Hg2Na (P6/mmm)
functional: DFT (r2SCAN)
cell volume (3 atoms): 72.87 Å³

LuSi (Cmcm)
functional: MS-B86bl
volume of the conventional unit cell: 159.2 Å³
number of atoms in the cell: 8

ordered PbTe0.5S0.5 (P4/mmm)
functional: DFT (r2SCAN)
unit-cell volume (4 atoms): 124.6 Å³

ZnCaO2 (P-4m2)
functional: SevenNet-0 (machine-learned potential)
unit-cell volume: 54.72 Å³
number of atoms in the cell: 4

Al5InN6 (P31m)
functional: MACE-MPA-0 (machine-learned potential)
cell volume V (Z = 1): 136.9 Å³
volume per atom: 11.41 Å³

ZnCd5S5Te (Cm)
functional: DFT (r2SCAN)
unit cell volume (24 atoms): 563.4 Å³
volume per atom: 23.48 Å³

Hf8Co4CuRh3 (I4/mmm)
functional: DFT (r2SCAN)
cell volume V: 526.3 Å³
number of atoms in the cell: 32
volume per atom: 16.45 Å³

ThZr5C3N3 (P21/m)
functional: DFT (r2SCAN)
cell volume V: 323.3 Å³
number of atoms in the cell: 24

ordered HgAs0.75P1.25 (P1)
functional: DFT (r2SCAN)
unit cell volume (12 atoms): 297.0 Å³
volume per atom: 24.75 Å³

titanium(IV) selenide (TiSe2) (I41/amd)
functional: vdW-DF-cx
unit cell volume: 256.9 Å³
number of atoms in the cell: 12
volume per atom: 21.41 Å³

OsSc2LiO6 (P21/c)
functional: DFT-PBEsol
volume of the unit cell (Z = 2): 208.3 Å³
volume per atom: 10.41 Å³

V3TiC2Ge2 (P3m1)
functional: vdW-DF2
unit cell volume (Z = 1): 105.0 Å³

In3AsSb2 (I-4m2)
functional: DFT-PBEsol
unit cell volume (12 atoms): 388.9 Å³

Ca4GeTeSe4 (I4/m)
functional: hybrid DFT (HSE06)
unit cell volume: 534.7 Å³
number of formula units Z: 2

Cu2ScLaO4 (P-3m1)
functional: DFT (r2SCAN)
unit cell volume (Z = 1): 124.4 Å³

L12 FeNi3
functional: DFT-PBEsol
cell volume V (Z = 1): 42.50 Å³
volume per atom: 10.63 Å³

GaZr4C2S (P-6m2)
functional: DFT (LDA)
volume of the unit cell: 124.4 Å³
number of atoms in the cell: 8
volume per atom: 15.54 Å³

NiBO3 (R-3)
functional: r²SCAN+U
unit cell volume (hexagonal axes): 250.5 Å³
number of formula units Z: 6
volume per atom: 8.350 Å³

CoWMo6 (C2/m)
functional: DFT-PBEsol
remark: not the ground state
volume of the conventional unit cell (16 atoms): 237.8 Å³

Ge2Sc2Te5 (Cm)
functional: MACE-MPA-0 (machine-learned potential)
unit cell volume: 535.8 Å³
number of formula units Z: 2

Te2O2I7Br (P1)
functional: r²SCAN+rVV10
volume of the conventional unit cell: 449.6 Å³
number of formula units Z: 1

Pt5Co4Nb (Pmmm)
functional: DFT (r2SCAN)
volume of the unit cell (Z = 2): 279.0 Å³

HfSn (P213)
functional: DFT (r2SCAN)
unit cell volume: 179.7 Å³
number of atoms in the cell: 8

VTi2O6 (C2/m)
functional: r²SCAN+U+rVV10
conventional cell volume: 191.7 Å³
number of formula units Z: 2
volume per atom: 10.65 Å³

VAlGaInAs4 (Pm)
functional: hybrid DFT (HSE06)
cell volume V (Z = 1): 196.1 Å³
volume per atom: 24.52 Å³

NiFeYSi2 (I-4m2)
functional: PET-OMat-S (machine-learned potential)
conventional cell volume: 148.0 Å³
number of atoms in the cell: 10

Zn3BeSe3Te (R3m)
functional: hybrid DFT (HSE06)
cell volume V (hexagonal axes, 24 atoms): 553.5 Å³

Pb2GeSn (P3m1)
functional: DFT (r2SCAN)
unit cell volume: 281.9 Å³
number of formula units Z: 2

Ac2PrK3Se6 (C2/m)
functional: r²SCAN+rVV10
volume of the unit cell: 791.8 Å³
number of atoms in the cell: 24
volume per atom: 32.99 Å³

C4H3RuO4P (Cc)
functional: rVV10
conventional cell volume (Z = 4): 747.0 Å³
volume per atom: 14.36 Å³

Si2SbAs3O14 (P3)
functional: DFT (r2SCAN)
conventional cell volume (Z = 1): 266.6 Å³

GaFe2Zr2 (C2/m)
functional: DFT (r2SCAN)
unit cell volume: 159.5 Å³
number of atoms in the cell: 10